First-principles data

[DFT-PBE] InGaN2 (Cm): volume of the conventional unit cell (16 atoms) = 221.3 Å³, volume per atom = 13.83 Å³
[DFT-r2SCAN] NiPdO2 (nickel palladium oxide) (R-3m): volume of the conventional unit cell (hexagonal axes) = 122.5 Å³, number of formula units Z = 3
[r²SCAN+rVV10] Cs2PuAs2O6 (C2/m): volume of the conventional unit cell (22 atoms) = 450.8 Å³
[DFT (LDA)] LaPdCuZn intermetallic (R3m): volume of the conventional unit cell (hexagonal axes) = 225.9 Å³, number of atoms in the cell = 12
[AM05] wurtz-stannite Cu2CdSiS4: volume of the conventional unit cell (16 atoms) = 300.5 Å³
[r²SCAN+U] BaCrO4 (Pnma): volume of the conventional unit cell = 369.6 Å³, number of formula units Z = 4, volume per atom = 15.40 Å³
[PET-MAD-S 1.6 (machine-learned potential)] Mg5Ag intermetallic (R32): volume of the conventional unit cell (hexagonal axes) = 376.5 Å³, number of formula units Z = 3
[DFT-HSE06] Nb2N (P42/mnm): volume of the conventional unit cell (Z = 2) = 80.66 Å³
[DFT-r2SCAN] CaB2O4 (Pbcn): volume of the conventional unit cell = 307.7 Å³, number of atoms in the cell = 28, volume per atom = 10.99 Å³
[SevenNet-l3i5 (machine-learned potential)] Sn3AsO4F3 (R3): volume of the conventional unit cell (hexagonal axes) = 665.5 Å³, number of formula units Z = 3, volume per atom = 20.17 Å³
[EAM (force field)] CoFe (Fd-3m): volume of the conventional unit cell (32 atoms) = 361.4 Å³
[EAM (force field)] TiWAl4 (Amm2): volume of the conventional unit cell (Z = 2) = 204.6 Å³, volume per atom = 17.05 Å³
[DFT-r2SCAN] Ca2C3 (Pnnm): volume of the conventional unit cell = 170.3 Å³, number of formula units Z = 2
[HSE12] WC-type NbN: volume of the conventional unit cell (2 atoms) = 21.23 Å³
[DFT-PBEsol] TbZn2Ga (Fm-3m): volume of the conventional unit cell (Z = 4) = 281.6 Å³
[PET-OMAD-S (machine-learned potential)] CaGaI3 (C2/m): volume of the conventional unit cell = 782.0 Å³, number of atoms in the cell = 20